Computed values

[DFT (r2SCAN)] Cs₂NaPbF₆ in Fm3̄m: formation energy = -2.73 eV/atom